Simulation summary

* NbFe₂Pt intermetallic in #123: r2SCAN meta-GGA colour CIELAB (L*) 83, colour CIELAB (a*) -1, colour CIELAB (b*) 1, colour CIELAB (C*) 1
* LiMgPdSb in F-43m: r2SCAN meta-GGA colour CIELAB (L*) 74, colour CIELAB (a*) 0.00, colour CIELAB (b*) -5, colour CIELAB (C*) 5
* K2In3Cl8 in C2/m: r2SCAN+rVV10 colour CIELAB (L*) 41, colour CIELAB (a*) -4, colour CIELAB (b*) -2, colour CIELAB (C*) 4
* Mg₇Ga₃ intermetallic in #12: r2SCAN meta-GGA colour CIELAB (L*) 91, colour CIELAB (a*) -1, colour CIELAB (b*) -1, colour CIELAB (C*) 1
* Co₂Cu intermetallic in #164: r2SCAN meta-GGA colour CIELAB (L*) 84, colour CIELAB (a*) 1, colour CIELAB (b*) 6, colour CIELAB (C*) 6
* Sc₂RhSn intermetallic in #123: r2SCAN meta-GGA colour CIELAB (L*) 77, colour CIELAB (a*) 0.00, colour CIELAB (b*) 2, colour CIELAB (C*) 2
* ScAgGa₄ intermetallic in #71: r2SCAN meta-GGA colour CIELAB (L*) 84, colour CIELAB (a*) -1, colour CIELAB (b*) 0.00, colour CIELAB (C*) 1
* dysprosium magnesium germanide Dy₂MgGe₂ in #127: r2SCAN meta-GGA colour CIELAB (L*) 75, colour CIELAB (a*) -2, colour CIELAB (b*) 1, colour CIELAB (C*) 2